Pm-3m RuAl(111) on P63/mmc Na3As(0001) was studied in r2SCAN+rVV10 (remark: this method failed a lab check: work of separation), where its work per unit area to separate the interface into two free surfaces equals 1.73 J m-2. Nb<sub>3</sub>Pt(110)/NiSi(111), lattice match 2 was studied in r2SCAN+rVV10, where its work per unit area to separate the interface into two free surfaces equals 4.71 J m-2, its shortest distance across the interface equals 2.49 Å and its work function of Nb<sub>3</sub>Pt minus that of NiSi equals -0.397 eV.